When Na2TeO4 (I4/mmm) is calculated with GGA-PBEsol, the unit-cell volume (14 atoms) is 184.0 Å³.
We ran GGA-PBEsol on TiAgLaO4 (P4/nmm) and found that its volume of the conventional unit cell is 182.8 Å³ and its number of atoms in the cell is 14.
We ran r²SCAN on Cu9Ag (C2/m) and found that its cell volume (Z = 2) is 240.9 Å³.
We ran HSE on BeZn2O3 (Cmc2_1) and found that its unit-cell volume (24 atoms) is 237.4 Å³.
We ran r²SCAN on Sn4OF6 (P2_12_12_1) and found that its cell volume is 859.8 Å³ and its number of atoms in the cell is 44.
We ran r²SCAN on Al3Be2Zn2Li3S10 (P1) and found that its conventional cell volume is 738.4 Å³, its number of atoms in the cell is 40 and its volume per atom is 18.46 Å³.
We ran GGA-PBE on ordered Sn0.5Ge0.5N (Ima2) and found that its cell volume is 229.8 Å³, its number of atoms in the cell is 16 and its volume per atom is 14.36 Å³.
When ZrHf2SiO8 (R3m) is calculated with PET-OMat-S (machine-learned potential), the cell volume V (hexagonal axes) is 370.0 Å³ and the number of atoms in the cell is 36.
When CuCo2Mg3 (Cmmm) is calculated with GGA-PBEsol, the unit-cell volume (Z = 2) is 165.1 Å³.
We ran r²SCAN on Al4PtPdY2 (Amm2) and found that its cell volume (16 atoms) is 304.5 Å³.
When HgZr2N (P6_3/mmc) is calculated with r²SCAN, the conventional cell volume (8 atoms) is 138.3 Å³ and the volume per atom is 17.29 Å³.
We ran HSE on Li2CN2 (I4/mmm) and found that its volume of the unit cell is 116.6 Å³ and its number of formula units Z is 2.